{"formula": "ZnGa2SnN4", "sg": "#7", "xc": "a photovoltaic cell's simulation (drift-diffusion, with HSE06's gap and AMSET on r2SCAN's bands)", "monochromatic cell efficiency η at 520 nm [%]": 61.3, "FF (laser, λ = 520 nm) [%]": 88, "zero-bias spectral responsivity (SR) at a laser wavelength of 520 nm [mA/W]": 409, "Voc (520 nm laser) [V]": 1.70}